DFT results

* Fr2TlCl3 (R-3c): r2SCAN+rVV10 unit cell volume (hexagonal axes, Z = 6) 1408 Å³
* Ta5WN6 (Cm): PBEsol volume of the conventional unit cell (24 atoms) 266.9 Å³
* Ta6W5Co (Immm): PET-OMat-S (machine-learned potential) cell volume V 400.4 Å³, number of formula units Z 2, volume per atom 16.68 Å³
* NaAgO (I4/mmm): LAK volume of the conventional unit cell (24 atoms) 425.2 Å³
* InSn2GeTe4 (P2/m): r2SCAN+rVV10 volume of the unit cell (8 atoms) 237.4 Å³, volume per atom 29.67 Å³
* orthorhombic lead(II) bromide: MS2 cell volume V (12 atoms) 371.5 Å³
* Be2ZnSe3 (Cc): MACE-MPA-0 (machine-learned potential) unit cell volume 467.3 Å³, number of atoms in the cell 24
* SnPbSeTe (R3m): rVV10 conventional cell volume (hexagonal axes, Z = 3) 385.0 Å³, volume per atom 32.08 Å³
* Cs2HgSnSe4 (I-42m): r2SCAN+rVV10 cell volume 526.4 Å³, number of formula units Z 2, volume per atom 32.90 Å³
* MoGe (P213): PET-OMAD-S (machine-learned potential) conventional cell volume (Z = 4) 120.8 Å³
* VCu2 (Cmcm): PBEsol unit cell volume (12 atoms) 143.4 Å³, volume per atom 11.95 Å³
* CdZn7O8 (P3m1): MACE-MPA-0 (machine-learned potential) cell volume 206.8 Å³, number of formula units Z 1, volume per atom 12.92 Å³
* TiCuAl4 (P4/mmm): EAM (force field) (remark: doubtful: it relaxed to a cell whose proportions differ from the given one's by over 8%) unit cell volume (Z = 1) 114.2 Å³
* cadmium iodide (P42/nmc): r2SCAN+D3(BJ) (remark: doubtful) unit-cell volume (6 atoms) 247.2 Å³
* Ti2Se (C2/m): r2SCAN conventional cell volume 435.7 Å³, number of formula units Z 8
* PdAuBi4 (P21/c): MACE-MPA-0 (machine-learned potential) cell volume (Z = 2) 332.5 Å³
* Sn2SSe (Pmn21): LDA unit cell volume 195.1 Å³, number of formula units Z 2
* RbFeReO5 (C2/m): r2SCAN+U unit cell volume 449.6 Å³, number of formula units Z 4
* Sn2Ge2SSe3 (R-3m): SCAN conventional cell volume (hexagonal axes) 572.2 Å³, number of formula units Z 3, volume per atom 23.84 Å³
* platinum monoboride (P-3m1): PBE cell volume V 51.32 Å³, number of formula units Z 2
* La2YTaO7 (Cmcm): PBEsol volume of the conventional unit cell (44 atoms) 619.5 Å³
* LuRhO3 (Pnma): r2SCAN+rVV10 unit cell volume (Z = 4) 218.8 Å³
* CuIrSnSe4 (Imma): r2SCAN volume of the conventional unit cell 613.4 Å³, number of formula units Z 4, volume per atom 21.91 Å³
* Fe3PtPdNi7 (Pmmm): SevenNet-l3i5 (machine-learned potential) cell volume V (12 atoms) 142.7 Å³